Simulation summary

Cd4MgS3Te2 in Cm
functional: PBEsol
unit cell volume: 557.9 Å³
number of atoms in the cell: 20

KNaLa2V2O8 in P21/m
functional: r2SCAN
unit cell volume: 373.0 Å³
number of atoms in the cell: 28
volume per atom: 13.32 Å³